Calculated properties

Q: What does DFT-PBEsol give for Ba3Sr (P-6m2)?
A: The volume of the conventional unit cell is 225.8 Å³ and the number of atoms in the cell is 4.

Task: estimate the vdW-DF-cx result for P3TaVW (Cm).
Answer: volume of the conventional unit cell 174.5 Å³ and number of atoms in the cell 12

Q: What does DFT (r2SCAN) give for O2SSc2 (P-3m1)?
A: The volume of the conventional unit cell is 68.05 Å³ and the number of atoms in the cell is 5.

Q: What does PET-OMat-S (machine-learned potential) give for MgSr5 (P4/mmm)?
A: The volume of the conventional unit cell (6 atoms) is 293.6 Å³.

Q: What does DFT-PBEsol give for mohite (Cu2S3Sn)?
A: The volume of the conventional unit cell (Z = 4) is 471.6 Å³.

Q: What does DFT (r2SCAN) give for HfSc2Y (C2/m)?
A: The volume of the conventional unit cell is 421.9 Å³ and the number of atoms in the cell is 16.

Q: What does r2SCAN+rVV10 give for P2PtRb4 (R-3m)?
A: The volume of the conventional unit cell (hexagonal axes) is 773.9 Å³, the number of formula units Z is 3 and the volume per atom is 36.85 Å³.

Q: What does DFT-PBEsol give for NaLi3Se2 (P-4m2)?
A: The volume of the conventional unit cell is 118.8 Å³, the number of formula units Z is 1 and the volume per atom is 19.79 Å³.

Task: estimate the DFT (r2SCAN) result for K2LaO15Ta5 (P4/mbm).
Answer: volume of the conventional unit cell 623.3 Å³, number of formula units Z 2 and volume per atom 13.55 Å³

Task: estimate the DFT (r2SCAN) result for C2SiTh (P2_1/c).
Answer: volume of the conventional unit cell (Z = 4) 269.4 Å³ and volume per atom 16.84 Å³

Q: What does PET-OMat-S (machine-learned potential) give for AlMn (P4/mmm) (remark: not the ground state; doubtful: it relaxed to a cell whose proportions differ from the given one's by over 8%)?
A: The volume of the conventional unit cell (Z = 1) is 26.59 Å³ and the volume per atom is 13.29 Å³.

Task: estimate the DFT-PBE result for ThRuAl2 (Cmcm).
Answer: volume of the conventional unit cell 315.7 Å³ and number of formula units Z 4

Q: What does DFT (r2SCAN) give for Cs2O5Te2 (Imm2)?
A: The volume of the conventional unit cell (Z = 2) is 404.3 Å³ and the volume per atom is 22.46 Å³.

Task: estimate the DFT (r2SCAN) result for Mg2O8Si3 (C2/m).
Answer: volume of the conventional unit cell 234.5 Å³, number of formula units Z 2 and volume per atom 9.020 Å³

Q: What does r2SCAN+rVV10 give for C2H9N4O4As (Cc)?
A: The volume of the conventional unit cell is 717.6 Å³, the number of atoms in the cell is 80 and the volume per atom is 8.970 Å³.

Q: What does r2SCAN+U give for FeGa2O4 (Imma)?
A: The volume of the conventional unit cell (28 atoms) is 292.0 Å³.

Q: What does DFT (r2SCAN) give for H4K2Zn (Pnma)?
A: The volume of the conventional unit cell is 453.6 Å³ and the number of formula units Z is 4.

Q: What does DFT-PBEsol give for AlAu2 (Cmmm)?
A: The volume of the conventional unit cell is 195.4 Å³ and the number of atoms in the cell is 12.

Task: estimate the PET-OMat-S (machine-learned potential) result for HgSeTe3Zn3 (R3m).
Answer: volume of the conventional unit cell (hexagonal axes, 24 atoms) 716.3 Å³

Q: What does r2SCAN+U+rVV10 give for Co(H2PO2)Cl·H2O (Pbca)?
A: The volume of the conventional unit cell is 893.6 Å³ and the number of formula units Z is 8.

Q: What does rev-vdW-DF2 give for ordered Ge0.5Sn0.5F2 (P4/nmm)?
A: The volume of the conventional unit cell is 182.7 Å³ and the number of atoms in the cell is 12.

Q: What does DFT-PBEsol give for ordered SnS0.75Te0.25 (C2/c)?
A: The volume of the conventional unit cell (32 atoms) is 813.4 Å³.

Task: estimate the PET-OMat-S (machine-learned potential) result for SeZn.
Answer: volume of the conventional unit cell 189.1 Å³ and number of atoms in the cell 8

Task: estimate the DFT-PBEsol result for GeLuSi (Cmcm).
Answer: volume of the conventional unit cell 222.6 Å³ and number of atoms in the cell 12